First-principles data

formula; symmetry; functional; G0W0 Fermi surface complexity factor for electrons; G0W0 electron effective mass along the lightest direction [m_e]; G0W0 electron effective mass along the heaviest direction [m_e]; assured n-type complexity factor calculated with G0W0; assured G0W0 electron DOS effective mass [m_e]
trigonal Cd₅Te₄Se; P3m1; G0W0 from r2SCAN; 0.9; 0.14; 0.22; 0.9; 0.15